First-principles data

When D011 nickel trialuminide is calculated with linear response in r²SCAN, the electron-phonon coupling λ is 0.32. We ran linear response in r²SCAN on NaC6 in P2/m (spin-orbit: if heavy) and found that its electron-phonon coupling λ is 1.01. We ran linear response in r²SCAN on ScZr3O in Pm-3m and found that its electron-phonon coupling λ is 0.80. We ran linear response in PBEsol on Ti5Ge3 in P6_3/mcm and found that its electron-phonon coupling λ is 0.24.